Simulation summary

La4 O8 Pb1 Sr1 (Amm2) by MACE-MPA-0 (machine-learned potential) → conventional cell volume (28 atoms) 501.1 Å³
As3 Cs1 Mg2 Zn2 (Pmmm) by DFT (r2SCAN) → unit cell volume 200.6 Å³, number of atoms in the cell 8